Task: estimate the r2SCAN+rVV10 result for Co3Te4 (C2/m).
Answer: conventional cell volume (Z = 6) 866.5 Å³

Q: What does RPBE give for InAlSb2 (P3m1)?
A: The conventional cell volume is 137.6 Å³, the number of formula units Z is 1 and the volume per atom is 34.39 Å³.

Task: estimate the PET-OMat-S (machine-learned potential) result for CaNa2Se4Si (I-42m).
Answer: conventional cell volume 433.9 Å³, number of atoms in the cell 16 and volume per atom 27.12 Å³

Task: estimate the r2SCAN+rVV10 result for AlAsS3 (C2/m).
Answer: conventional cell volume 433.8 Å³ and number of atoms in the cell 20